Calculated properties

TmCoO3 (Pnma), at 600 K by r2SCAN+U → phonon frequency below which 50% of the heat is carried for a grain size of 100 nm 82 cm-1, phonon frequency below which 90% of the heat is carried for a grain size of 100 nm 330 cm-1
half-Heusler TbNiSb (F-43m), at 300 K by r2SCAN → phonon frequency below which 50% of the heat is carried for a grain size of 100 nm 88 cm-1, phonon frequency below which 90% of the heat is carried for a grain size of 100 nm 145 cm-1